Calculated properties

r2SCAN gives a (0001) slab of dinickel silicide (Ni2Si) (space group P-3m1) (spin polarisation off) a specific surface energy of 1.63 J/m2.

r2SCAN gives AlInSiS (space group Cc) (remark: doubtful) a directionally averaged hole effective mass (harmonic mean) of 0.379 m0.

HSE06+BSE gives Ag3Zn2F7 (space group I4/mmm) (P = 16 GPa) a binding energy Eb of the lowest-energy direct exciton of 0.816 eV, a reflectance at 589 nm of 6.974 % and a RI at 589 nm of 1.718.

r²SCAN+rVV10 predicts that C3H9SBr (space group P21/m) has an EFG tensor eigenvalue Vzz for S of -18.1 ×10²¹ V/m², a η of the EFG at S of 0.03, a size of the S NMR quadrupolar coupling CQ of 30.5 MHz, a frequency of the uppermost S NQR line of 15.2 MHz, an EFG tensor eigenvalue Vzz for Br of -0.85 ×10²¹ V/m² and a η of the EFG at Br of 0.92.

r2SCAN predicts that La2Pd3AuSb4 (space group C222) has a DOS within ~0.4 eV of EF of 0.360 states/eV per atom.

r2SCAN gives Ag2HgGeS4 (space group I-42m) an EFG tensor eigenvalue Vzz for Ag of -4.75 ×10²¹ V/m², a η of the EFG at Ag of 0.00 and a η of the EFG at Ge of 0.00.

PBEsol predicts that a (11-20) film of Rb4BeP2 (slab thickness of about 9 Å, indexed in the ordered cell, Be atoms nearest the surface replaced with Cd) has a theoretical bandgap of 0.37 eV.

r2SCAN gives BaPd5Sn3 (space group Cmcm) an EFG tensor eigenvalue Vzz for Ba of 2.57 ×10²¹ V/m², a η of the EFG at Ba of 0.51, a size of the Ba NMR quadrupolar coupling CQ of 14.7 MHz and a frequency of the uppermost Ba NQR line of 7.66 MHz.